First-principles data

[r2SCAN] hexagonal Ta2TiB6 in P6/mmm, no. 191: unscreened Drude plasma energy = 7.64 eV, smallest eigenvalue of the unscreened plasma frequency tensor = 7.54 eV, lowest plasmon energy = 23.60 eV, plasmonic quality factor −ε1/ε2 at 633 nm = 0.60, fraction of incident sunlight absorbed by an opaque specimen = 31 %, visible transmittance T_vis at a film thickness of 10 nm = 30 %
[r2SCAN+rVV10] monoclinic Bi2Y6SbSe3 in C2/m, no. 12: unscreened Drude plasma energy = 3.76 eV, smallest eigenvalue of the unscreened plasma frequency tensor = 3.50 eV, lowest plasmon energy = 15.38 eV, fraction of incident sunlight absorbed by an opaque specimen = 60 %, visible transmittance T_vis at a film thickness of 10 nm = 51 %, width of the hyperbolic region = 0.00 eV
[r2SCAN] hexagonal Zr11Sc in P6/mmm, no. 191: unscreened Drude plasma energy = 2.43 eV, smallest eigenvalue of the unscreened plasma frequency tensor = 2.30 eV, lowest plasmon energy = 7.94 eV, plasmonic quality factor −ε1/ε2 at 633 nm = 0.11, fraction of incident sunlight absorbed by an opaque specimen = 37 %, visible transmittance T_vis at a film thickness of 10 nm = 19 %
[r2SCAN] tetragonal dimolybdenum boride in I4/mcm, no. 140: unscreened Drude plasma energy = 5.83 eV, smallest eigenvalue of the unscreened plasma frequency tensor = 5.57 eV, fraction of incident sunlight absorbed by an opaque specimen = 39 %, visible transmittance T_vis at a film thickness of 10 nm = 15 %, width of the hyperbolic region = 0.00 eV, average interband dielectric loss factor ε″ over the 800–2500 nm band = 31
[r2SCAN] Y3Pd8In in R3m: unscreened Drude plasma energy = 3.04 eV, smallest eigenvalue of the unscreened plasma frequency tensor = 2.64 eV, lowest plasmon energy = 9.61 eV, plasmonic quality factor −ε1/ε2 at 633 nm = 0.05, fraction of incident sunlight absorbed by an opaque specimen = 41 %, visible transmittance T_vis at a film thickness of 10 nm = 22 %
[r2SCAN] Y2RhAgAl4 in Amm2: unscreened Drude plasma energy = 3.58 eV, smallest eigenvalue of the unscreened plasma frequency tensor = 2.56 eV, lowest plasmon energy = 14.23 eV, plasmonic quality factor −ε1/ε2 at 633 nm = 0.17, fraction of incident sunlight absorbed by an opaque specimen = 44 %, visible transmittance T_vis at a film thickness of 10 nm = 27 %
[r2SCAN+rVV10] TlSe-type GaInSe2 in I4/mcm, no. 140: unscreened Drude plasma energy = 1.68 eV, smallest eigenvalue of the unscreened plasma frequency tensor = 1.34 eV, lowest plasmon energy = 14.64 eV, fraction of incident sunlight absorbed by an opaque specimen = 68 %, visible transmittance T_vis at a film thickness of 10 nm = 54 %, width of the hyperbolic region = 0.00 eV
[r2SCAN] hexagonal Al3Ga2SrBa2 in P63/mmc, no. 194: unscreened Drude plasma energy = 2.89 eV, lowest plasmon energy = 10.97 eV, fraction of incident sunlight absorbed by an opaque specimen = 48 %, visible transmittance T_vis at a film thickness of 10 nm = 23 %, width of the hyperbolic region = 0.00 eV, average interband dielectric loss factor ε″ over the 800–2500 nm band = 21
[r2SCAN] tetragonal Al7Ta8 in P42/mnm, no. 136: unscreened Drude plasma energy = 2.16 eV, smallest eigenvalue of the unscreened plasma frequency tensor = 2.05 eV, lowest plasmon energy = 19.36 eV, fraction of incident sunlight absorbed by an opaque specimen = 40 %, visible transmittance T_vis at a film thickness of 10 nm = 19 %, width of the hyperbolic region = 0.00 eV
[r2SCAN] tetragonal Zn4Cu5Ta in P4/mmm, no. 123: unscreened Drude plasma energy = 7.10 eV, smallest eigenvalue of the unscreened plasma frequency tensor = 5.52 eV, lowest plasmon energy = 14.40 eV, plasmonic quality factor −ε1/ε2 at 633 nm = 2.0, fraction of incident sunlight absorbed by an opaque specimen = 25 %, visible transmittance T_vis at a film thickness of 10 nm = 51 %
[r2SCAN] tetragonal Pd4Mg3Sc in P4/mmm, no. 123: unscreened Drude plasma energy = 5.50 eV, smallest eigenvalue of the unscreened plasma frequency tensor = 2.76 eV, lowest plasmon energy = 8.52 eV, plasmonic quality factor −ε1/ε2 at 633 nm = 0.63, fraction of incident sunlight absorbed by an opaque specimen = 30 %, visible transmittance T_vis at a film thickness of 10 nm = 38 %
[r2SCAN] tetragonal Ni5HfP in P4/mmm, no. 123: unscreened Drude plasma energy = 2.68 eV, smallest eigenvalue of the unscreened plasma frequency tensor = 2.58 eV, lowest plasmon energy = 18.32 eV, fraction of incident sunlight absorbed by an opaque specimen = 43 %, visible transmittance T_vis at a film thickness of 10 nm = 16 %, width of the hyperbolic region = 0.00 eV
[r2SCAN] hexagonal Hf3BaN4 in P63/mmc, no. 194: unscreened Drude plasma energy = 5.08 eV, smallest eigenvalue of the unscreened plasma frequency tensor = 4.28 eV, lowest plasmon energy = 2.30 eV, transparency window width above the plasmon energy = 0.34 eV, plasmonic quality factor −ε1/ε2 at 633 nm = 2.0, fraction of incident sunlight absorbed by an opaque specimen = 41 %
[r2SCAN] Zr6Rh5Au in Immm: unscreened Drude plasma energy = 4.74 eV, smallest eigenvalue of the unscreened plasma frequency tensor = 4.16 eV, lowest plasmon energy = 11.71 eV, plasmonic quality factor −ε1/ε2 at 633 nm = 0.64, fraction of incident sunlight absorbed by an opaque specimen = 37 %, visible transmittance T_vis at a film thickness of 10 nm = 46 %
[r2SCAN] orthorhombic BiSnPd2 in Pmmn, no. 59: unscreened Drude plasma energy = 5.67 eV, smallest eigenvalue of the unscreened plasma frequency tensor = 5.21 eV, lowest plasmon energy = 14.43 eV, plasmonic quality factor −ε1/ε2 at 633 nm = 1.1, fraction of incident sunlight absorbed by an opaque specimen = 27 %, visible transmittance T_vis at a film thickness of 10 nm = 28 %
[r2SCAN] orthorhombic Ga5La3 in Cmcm, no. 63: unscreened Drude plasma energy = 2.03 eV, smallest eigenvalue of the unscreened plasma frequency tensor = 1.65 eV, lowest plasmon energy = 12.70 eV, fraction of incident sunlight absorbed by an opaque specimen = 46 %, visible transmittance T_vis at a film thickness of 10 nm = 24 %, width of the hyperbolic region = 0.00 eV
[r2SCAN] orthorhombic AlInAg2 in Pmm2, no. 25: unscreened Drude plasma energy = 7.26 eV, smallest eigenvalue of the unscreened plasma frequency tensor = 6.29 eV, lowest plasmon energy = 11.12 eV, plasmonic quality factor −ε1/ε2 at 633 nm = 0.94, fraction of incident sunlight absorbed by an opaque specimen = 23 %, visible transmittance T_vis at a film thickness of 10 nm = 18 %
[r2SCAN] orthorhombic Fe5As in Cmmm, no. 65: unscreened Drude plasma energy = 4.89 eV, smallest eigenvalue of the unscreened plasma frequency tensor = 4.38 eV, lowest plasmon energy = 18.37 eV, plasmonic quality factor −ε1/ε2 at 633 nm = 0.21, fraction of incident sunlight absorbed by an opaque specimen = 38 %, visible transmittance T_vis at a film thickness of 10 nm = 24 %
[r2SCAN] orthorhombic Ga2AuCa3 in Cmmm, no. 65: unscreened Drude plasma energy = 5.70 eV, smallest eigenvalue of the unscreened plasma frequency tensor = 5.33 eV, lowest plasmon energy = 11.40 eV, plasmonic quality factor −ε1/ε2 at 633 nm = 0.97, fraction of incident sunlight absorbed by an opaque specimen = 30 %, visible transmittance T_vis at a film thickness of 10 nm = 42 %
[r2SCAN] tetragonal Ga2Au2Sr in I4/mmm, no. 139: unscreened Drude plasma energy = 5.91 eV, smallest eigenvalue of the unscreened plasma frequency tensor = 5.86 eV, lowest plasmon energy = 11.39 eV, plasmonic quality factor −ε1/ε2 at 633 nm = 0.93, fraction of incident sunlight absorbed by an opaque specimen = 29 %, visible transmittance T_vis at a film thickness of 10 nm = 30 %
[r2SCAN] tetragonal AuRh2Y in P4/mmm, no. 123: unscreened Drude plasma energy = 4.99 eV, smallest eigenvalue of the unscreened plasma frequency tensor = 4.82 eV, lowest plasmon energy = 11.70 eV, fraction of incident sunlight absorbed by an opaque specimen = 43 %, visible transmittance T_vis at a film thickness of 10 nm = 25 %, width of the hyperbolic region = 0.00 eV
[r2SCAN+rVV10] monoclinic AuLa6As5 in C2/m, no. 12: unscreened Drude plasma energy = 1.73 eV, smallest eigenvalue of the unscreened plasma frequency tensor = 1.58 eV, lowest plasmon energy = 10.88 eV, fraction of incident sunlight absorbed by an opaque specimen = 64 %, visible transmittance T_vis at a film thickness of 10 nm = 38 %, width of the hyperbolic region = 0.00 eV
[r2SCAN] tetragonal In3MgCa in I-4m2, no. 119: unscreened Drude plasma energy = 4.43 eV, smallest eigenvalue of the unscreened plasma frequency tensor = 3.28 eV, lowest plasmon energy = 11.24 eV, fraction of incident sunlight absorbed by an opaque specimen = 40 %, visible transmittance T_vis at a film thickness of 10 nm = 16 %, width of the hyperbolic region = 0.32 eV
[r2SCAN+rVV10] La2Ge2Bi in P4/mbm: unscreened Drude plasma energy = 3.44 eV, smallest eigenvalue of the unscreened plasma frequency tensor = 2.94 eV, lowest plasmon energy = 14.04 eV, fraction of incident sunlight absorbed by an opaque specimen = 44 %, visible transmittance T_vis at a film thickness of 10 nm = 22 %, width of the hyperbolic region = 0.00 eV